Computed values

Compound; Functional; Remark; Result
monolayer HfSe2 on Pd(100); r2SCAN+rVV10 with HSE06 band edges; this method failed a lab check: a barrier's change between two contacts, against spectra; "Ec − EF at the interface 0.373 eV; EF − Ev at the interface 0.763 eV"
tetragonal tellurium dioxide (101) contacted by tetragonal PdHg(101); r2SCAN+rVV10 with HSE06 band edges; this method failed a lab check: a barrier's change between two metals on one substrate; "Ec − EF at the interface 1.49 eV; EF − Ev at the interface 2.64 eV"
cubic copper(I) iodide (110) contacted by cubic LaPt2(100); r2SCAN+rVV10 with HSE06 band edges; this method failed a lab check: a barrier's change between two metals on one substrate; "Ec − EF at the interface 1.40 eV; EF − Ev at the interface 1.16 eV"
Sc3Si5 on SiGe(001); r2SCAN with HSE06 band edges; "this method failed a lab check: a barrier's change between two contacts on one III–V crystal; this method failed a lab check: a barrier's change between two nitrides or other such compounds on Si or Ge"; "Ec − EF at the interface 0.308 eV; EF − Ev at the interface 0.726 eV"
rhodium on top of AlGaSb2(001); r2SCAN with HSE06 band edges; "this method failed a lab check: a barrier's change between two contacts on one III–V crystal; this method failed a lab check: a barrier's change between two nitrides or other such compounds on Si or Ge"; "Ec − EF at the interface 0.59 eV; EF − Ev at the interface 0.26 eV"
gold(001) on top of sodium tantalate (120) (orthorhombic perovskite structure); r2SCAN+rVV10 with HSE06 band edges; -; Ec − EF at the interface 0.50 eV
rhombohedral yttrium oxyfluoride (0001) contacted by tetragonal niobium arsenide (101); r2SCAN+rVV10 with HSE06 band edges; this method failed a lab check: a barrier's change between two metals on one substrate; "Ec − EF at the interface 2.26 eV; EF − Ev at the interface 4.40 eV"
Ir(001) on SrMoO4(112) (scheelite structure); r2SCAN+rVV10 with HSE06 band edges; -; Ec − EF at the interface 1.64 eV
tetragonal InGaP2(112) [zincblende (110)] contacted by hexagonal Zr5Si3(10-10); r2SCAN+rVV10 with HSE06 band edges; this method failed a lab check: a barrier's change between two metals on one substrate; "Ec − EF at the interface 0.77 eV; EF − Ev at the interface 1.01 eV"
ML molybdenum ditelluride/tungsten(110) interface; r2SCAN+rVV10 with HSE06 band edges; this method failed a lab check: a barrier's change between two contacts, against spectra; "Ec − EF at the interface 0.666 eV; EF − Ev at the interface 0.71 eV"
ML phosphorene/palladium(111) interface; r2SCAN+rVV10 with HSE06 band edges; this method failed a lab check: a barrier's change between two contacts, against spectra; "Ec − EF at the interface 0.489 eV; EF − Ev at the interface 1.028 eV"
pentaniobium trisilicide on top of InGaP2(001); r2SCAN with HSE06 band edges; this method failed its lab check; "Ec − EF at the interface 0.60 eV; EF − Ev at the interface 1.14 eV"
Fm-3m Ca(111) on P21/m Zn3Mo2O9(001); r2SCAN+rVV10 with HSE06 band edges; this method failed a lab check: a barrier's change between two metals on one substrate; "Ec − EF at the interface 0.595 eV; EF − Ev at the interface 3.81 eV"
Tl on InAlP2(110); r2SCAN with HSE06 band edges; "this method failed a lab check: a barrier's change between two contacts on one III–V crystal; this method failed a lab check: a barrier's change between two nitrides or other such compounds on Si or Ge"; "Ec − EF at the interface 1.25 eV; EF − Ev at the interface 0.983 eV"
I41md NbP(001) on R-3c GaBO3(10-14); r2SCAN+rVV10 with HSE06 band edges; this method failed a lab check: a barrier's change between two metals on one substrate; "Ec − EF at the interface 2.25 eV; EF − Ev at the interface 4.06 eV"
orthorhombic rhodium(III) sulfide (100) contacted by cubic lanthanum monosulfide (100); r2SCAN+rVV10 with HSE06 band edges; this method failed a lab check: a barrier's change between two metals on one substrate; "Ec − EF at the interface 0.50 eV; EF − Ev at the interface 0.64 eV"